Computed values

- L10 NiPt (space group P4/mmm): PBEsol+DMFT γel 13.666 mJ/(mol K²); vs expt.: Pt0.5Ni0.5 (alloy, disordered fcc, Fm-3m): Sommerfeld coefficient = 12.81 mJ/(mol K²) (polycrystal, disordered, low-temperature specific heat)
- NiO₁₆Pt₁₂ (space group P1̄): r2SCAN+U energy above hull (E_hull) 0.0 meV/atom, total density of states (TDOS) at EF 0.33 per eV per atom, bare Sommerfeld coefficient 22.6 mJ/(mol K²), calculated density 12.44 g/cc, DFT+SOC formation energy -0.694 eV atom⁻¹
- Ca₃N₂ (space group C2/m): r2SCAN constant-volume heat capacity (Cv, 50 K) 17.0 J/(mol K), constant-volume heat capacity (Cv, 100 K) 50.5 J/(mol K), constant-volume heat capacity (Cv, 200 K) 91.5 J/(mol K), constant-volume heat capacity (Cv, 298 K) 107.0 J/(mol K), constant-volume heat capacity (Cv, 600 K) 120.0 J/(mol K), constant-volume heat capacity (Cv, 1000 K) 123.0 J/(mol K); vs expt.: Ca3N2 (Ia-3): heat capacity = 26.89 cal/(mol K) (293 K)
- AuC₂SiTi₄ (space group P6̄m2): PBEsol+DMFT γel 13.904 mJ/(mol K²)